DFT results

Task: estimate the r2SCAN+rVV10 result for amorphous Si51Sr34Al15 oxide (remark: a learned potential made the glass).
Answer: κ_min (Cahill-Pohl, 300 K) 0.90 W/m-K, high-temperature amorphous limit of thermal conductivity (Cahill–Pohl) 1.0 W/m-K, longitudinal acoustic (LA) sound velocity v_LA 5.04 km/s and shear wave velocity 2.77 km/s

Task: estimate the r2SCAN+rVV10 result for amorphous Nb39La37Ti24 oxide (remark: a learned potential made the glass).
Answer: κ_min (Cahill-Pohl, 300 K) 0.86 W/m-K, high-temperature amorphous limit of thermal conductivity (Cahill–Pohl) 0.95 W/m-K, longitudinal acoustic (LA) sound velocity v_LA 4.95 km/s and shear wave velocity 2.48 km/s

Q: What does r2SCAN+rVV10 give for amorphous Hf83Lu17 oxynitride with 50% N (remark: a learned potential made the glass)?
A: The κ_min (Cahill-Pohl, 300 K) is 0.88 W/m-K, the high-temperature amorphous limit of thermal conductivity (Cahill–Pohl) is 0.98 W/m-K, the longitudinal acoustic (LA) sound velocity v_LA is 4.73 km/s and the shear wave velocity is 2.48 km/s.

Q: What does r2SCAN+rVV10 give for amorphous Sb13Te87 (remark: a learned potential made the glass; its conductivities tend to be high)?
A: The κ_min (Cahill-Pohl, 300 K) is 0.23 W/m-K, the high-temperature amorphous limit of thermal conductivity (Cahill–Pohl) is 0.23 W/m-K, the longitudinal acoustic (LA) sound velocity v_LA is 2.20 km/s and the shear wave velocity is 1.16 km/s.

Task: estimate the r2SCAN+rVV10 result for amorphous Ta0.92Zr0.08O2.46 (remark: a learned potential made the glass).
Answer: κ_min (Cahill-Pohl, 300 K) 0.77 W/m-K, high-temperature amorphous limit of thermal conductivity (Cahill–Pohl) 0.82 W/m-K, longitudinal acoustic (LA) sound velocity v_LA 4.08 km/s and shear wave velocity 2.24 km/s

Q: What does r2SCAN+rVV10 give for amorphous Ge32S19Se28Te21 (remark: a learned potential made the glass; its conductivities tend to be high)?
A: The κ_min (Cahill-Pohl, 300 K) is 0.28 W/m-K, the high-temperature amorphous limit of thermal conductivity (Cahill–Pohl) is 0.28 W/m-K, the longitudinal acoustic (LA) sound velocity v_LA is 2.33 km/s and the shear wave velocity is 1.30 km/s.

Task: estimate the r2SCAN+rVV10 result for amorphous H0.48Si0.3N0.22 (density 2.353 g/cm³) (remark: a learned potential made the glass; the glass is under strong stress).
Answer: κ_min (Cahill-Pohl, 300 K) 1.6 W/m-K, high-temperature amorphous limit of thermal conductivity (Cahill–Pohl) 2.2 W/m-K, longitudinal acoustic (LA) sound velocity v_LA 7.96 km/s and shear wave velocity 4.23 km/s

Task: estimate the r2SCAN+rVV10 result for amorphous Ga0.7Ge0.3O1.65 (remark: a learned potential made the glass).
Answer: κ_min (Cahill-Pohl, 300 K) 1.0 W/m-K, high-temperature amorphous limit of thermal conductivity (Cahill–Pohl) 1.1 W/m-K, longitudinal acoustic (LA) sound velocity v_LA 5.27 km/s and shear wave velocity 2.80 km/s

Q: What does r2SCAN+rVV10 give for amorphous Al0.7Si0.22Ti0.08O1.65 (remark: a learned potential made the glass)?
A: The κ_min (Cahill-Pohl, 300 K) is 1.3 W/m-K, the high-temperature amorphous limit of thermal conductivity (Cahill–Pohl) is 1.7 W/m-K, the longitudinal acoustic (LA) sound velocity v_LA is 7.24 km/s and the shear wave velocity is 4.03 km/s.

Q: What does r2SCAN+rVV10 give for amorphous Ge9S10Se81 (remark: a learned potential made the glass; its conductivities tend to be high)?
A: The κ_min (Cahill-Pohl, 300 K) is 0.23 W/m-K, the high-temperature amorphous limit of thermal conductivity (Cahill–Pohl) is 0.23 W/m-K, the longitudinal acoustic (LA) sound velocity v_LA is 2.02 km/s and the shear wave velocity is 1.05 km/s.

Task: estimate the r2SCAN+rVV10 result for amorphous Ge21Te50Se29 (remark: a learned potential made the glass; its conductivities tend to be high).
Answer: κ_min (Cahill-Pohl, 300 K) 0.23 W/m-K, high-temperature amorphous limit of thermal conductivity (Cahill–Pohl) 0.23 W/m-K, longitudinal acoustic (LA) sound velocity v_LA 2.13 km/s and shear wave velocity 1.13 km/s

Task: estimate the r2SCAN+rVV10 result for amorphous As13S31Te56 (remark: a learned potential made the glass; its conductivities tend to be high).
Answer: κ_min (Cahill-Pohl, 300 K) 0.25 W/m-K, high-temperature amorphous limit of thermal conductivity (Cahill–Pohl) 0.25 W/m-K, longitudinal acoustic (LA) sound velocity v_LA 2.20 km/s and shear wave velocity 1.16 km/s

Task: estimate the r2SCAN+rVV10 result for amorphous Al0.56Hf0.44OxNy (N/(N+O) = 0.13) (remark: a learned potential made the glass).
Answer: κ_min (Cahill-Pohl, 300 K) 1.1 W/m-K, high-temperature amorphous limit of thermal conductivity (Cahill–Pohl) 1.3 W/m-K, longitudinal acoustic (LA) sound velocity v_LA 5.75 km/s and shear wave velocity 3.07 km/s

Q: What does r2SCAN+rVV10 give for amorphous Ge0.5Si0.2Se0.3 (remark: a learned potential made the glass; its conductivities tend to be high)?
A: The κ_min (Cahill-Pohl, 300 K) is 0.54 W/m-K, the high-temperature amorphous limit of thermal conductivity (Cahill–Pohl) is 0.57 W/m-K, the longitudinal acoustic (LA) sound velocity v_LA is 3.99 km/s and the shear wave velocity is 2.32 km/s.

Task: estimate the r2SCAN+rVV10 result for amorphous Ta52Ti21Nb7Te20 oxide (remark: a learned potential made the glass).
Answer: κ_min (Cahill-Pohl, 300 K) 0.79 W/m-K, high-temperature amorphous limit of thermal conductivity (Cahill–Pohl) 0.85 W/m-K, longitudinal acoustic (LA) sound velocity v_LA 4.12 km/s and shear wave velocity 2.30 km/s

Task: estimate the r2SCAN+rVV10 result for amorphous Hf70Si30 oxynitride with 50% N (remark: a learned potential made the glass).
Answer: κ_min (Cahill-Pohl, 300 K) 0.97 W/m-K, high-temperature amorphous limit of thermal conductivity (Cahill–Pohl) 1.1 W/m-K, longitudinal acoustic (LA) sound velocity v_LA 5.09 km/s and shear wave velocity 2.72 km/s

Q: What does r2SCAN+rVV10 give for amorphous Y0.76Zr0.17Si0.07O1.62 (remark: a learned potential made the glass)?
A: The κ_min (Cahill-Pohl, 300 K) is 1.0 W/m-K, the high-temperature amorphous limit of thermal conductivity (Cahill–Pohl) is 1.2 W/m-K, the longitudinal acoustic (LA) sound velocity v_LA is 5.83 km/s and the shear wave velocity is 3.06 km/s.

Task: estimate the r2SCAN+rVV10 result for amorphous Ta0.62Hf0.17Ge0.11Si0.1O2.31 (remark: a learned potential made the glass).
Answer: κ_min (Cahill-Pohl, 300 K) 0.76 W/m-K, high-temperature amorphous limit of thermal conductivity (Cahill–Pohl) 0.81 W/m-K, longitudinal acoustic (LA) sound velocity v_LA 4.01 km/s and shear wave velocity 2.26 km/s

Task: estimate the r2SCAN+rVV10 result for amorphous Ta0.27Te0.73O2.135 (remark: a learned potential made the glass).
Answer: κ_min (Cahill-Pohl, 300 K) 0.63 W/m-K, high-temperature amorphous limit of thermal conductivity (Cahill–Pohl) 0.66 W/m-K, longitudinal acoustic (LA) sound velocity v_LA 3.35 km/s and shear wave velocity 1.95 km/s

Q: What does r2SCAN+rVV10 give for amorphous Ta0.39Al0.37Zr0.24O2.01 (remark: a learned potential made the glass)?
A: The κ_min (Cahill-Pohl, 300 K) is 0.98 W/m-K, the high-temperature amorphous limit of thermal conductivity (Cahill–Pohl) is 1.1 W/m-K, the longitudinal acoustic (LA) sound velocity v_LA is 5.13 km/s and the shear wave velocity is 2.77 km/s.

Q: What does r2SCAN+rVV10 give for amorphous Sb43Te57 (remark: a learned potential made the glass; its conductivities tend to be high)?
A: The κ_min (Cahill-Pohl, 300 K) is 0.23 W/m-K, the high-temperature amorphous limit of thermal conductivity (Cahill–Pohl) is 0.24 W/m-K, the longitudinal acoustic (LA) sound velocity v_LA is 2.22 km/s and the shear wave velocity is 1.17 km/s.

Q: What does r2SCAN+rVV10 give for amorphous SiOxNy (N/(N+O) = 0.23) (remark: a learned potential made the glass; the cells have voids)?
A: The κ_min (Cahill-Pohl, 300 K) is 1.2 W/m-K, the high-temperature amorphous limit of thermal conductivity (Cahill–Pohl) is 1.5 W/m-K, the longitudinal acoustic (LA) sound velocity v_LA is 7.16 km/s and the shear wave velocity is 4.16 km/s.

Q: What does r2SCAN+rVV10 give for amorphous Ge35Te46Se19 (remark: a learned potential made the glass; its conductivities tend to be high)?
A: The κ_min (Cahill-Pohl, 300 K) is 0.27 W/m-K, the high-temperature amorphous limit of thermal conductivity (Cahill–Pohl) is 0.27 W/m-K, the longitudinal acoustic (LA) sound velocity v_LA is 2.34 km/s and the shear wave velocity is 1.28 km/s.

Q: What does r2SCAN+rVV10 give for amorphous Si0.5Ca0.4P0.1O1.65 (remark: a learned potential made the glass)?
A: The κ_min (Cahill-Pohl, 300 K) is 1.0 W/m-K, the high-temperature amorphous limit of thermal conductivity (Cahill–Pohl) is 1.2 W/m-K, the longitudinal acoustic (LA) sound velocity v_LA is 5.71 km/s and the shear wave velocity is 3.20 km/s.

Task: estimate the r2SCAN+rVV10 result for amorphous Si88Al12 oxynitride with 66% N (remark: a learned potential made the glass).
Answer: κ_min (Cahill-Pohl, 300 K) 1.5 W/m-K, high-temperature amorphous limit of thermal conductivity (Cahill–Pohl) 2.2 W/m-K, longitudinal acoustic (LA) sound velocity v_LA 9.11 km/s and shear wave velocity 5.30 km/s

Q: What does r2SCAN+rVV10 give for amorphous Si0.83La0.17OxNy (N/(N+O) = 0.47) (remark: a learned potential made the glass)?
A: The κ_min (Cahill-Pohl, 300 K) is 1.2 W/m-K, the high-temperature amorphous limit of thermal conductivity (Cahill–Pohl) is 1.4 W/m-K, the longitudinal acoustic (LA) sound velocity v_LA is 6.76 km/s and the shear wave velocity is 3.79 km/s.

Q: What does r2SCAN+rVV10 give for amorphous Ge34Se13Te53 (remark: a learned potential made the glass; its conductivities tend to be high)?
A: The κ_min (Cahill-Pohl, 300 K) is 0.27 W/m-K, the high-temperature amorphous limit of thermal conductivity (Cahill–Pohl) is 0.27 W/m-K, the longitudinal acoustic (LA) sound velocity v_LA is 2.39 km/s and the shear wave velocity is 1.32 km/s.

Task: estimate the r2SCAN+rVV10 result for amorphous Zr0.67Hf0.25Ta0.08O2.04 (remark: a learned potential made the glass).
Answer: κ_min (Cahill-Pohl, 300 K) 0.97 W/m-K, high-temperature amorphous limit of thermal conductivity (Cahill–Pohl) 1.1 W/m-K, longitudinal acoustic (LA) sound velocity v_LA 5.20 km/s and shear wave velocity 2.66 km/s

Task: estimate the r2SCAN+rVV10 result for amorphous Ta0.38Ga0.26Ti0.22Si0.14O2.06 (remark: a learned potential made the glass).
Answer: κ_min (Cahill-Pohl, 300 K) 0.87 W/m-K, high-temperature amorphous limit of thermal conductivity (Cahill–Pohl) 0.96 W/m-K, longitudinal acoustic (LA) sound velocity v_LA 4.66 km/s and shear wave velocity 2.51 km/s

Task: estimate the r2SCAN+rVV10 result for amorphous Si82Mg18 oxynitride with 15% N (remark: a learned potential made the glass; the cells have voids).
Answer: κ_min (Cahill-Pohl, 300 K) 1.2 W/m-K, high-temperature amorphous limit of thermal conductivity (Cahill–Pohl) 1.4 W/m-K, longitudinal acoustic (LA) sound velocity v_LA 6.45 km/s and shear wave velocity 3.85 km/s

Task: estimate the r2SCAN+rVV10 result for amorphous B39C61 (density 3.122 g/cm³) (remark: a learned potential made the glass; the glass is under strong stress).
Answer: κ_min (Cahill-Pohl, 300 K) 1.9 W/m-K, high-temperature amorphous limit of thermal conductivity (Cahill–Pohl) 5.5 W/m-K, longitudinal acoustic (LA) sound velocity v_LA 15.3 km/s and shear wave velocity 9.03 km/s

Q: What does r2SCAN+rVV10 give for amorphous Hf0.7Nb0.3O2.15 (remark: a learned potential made the glass)?
A: The κ_min (Cahill-Pohl, 300 K) is 0.92 W/m-K, the high-temperature amorphous limit of thermal conductivity (Cahill–Pohl) is 1.0 W/m-K, the longitudinal acoustic (LA) sound velocity v_LA is 4.88 km/s and the shear wave velocity is 2.53 km/s.